{"compound": "AlSiCN", "space_group": "P3m1", "method": "derived from r²SCAN and from AFQMC on cohesion (with the RPA's size correction)", "atomization energy per unit volume calculated with AFQMC [eV/Å³]": 0.590}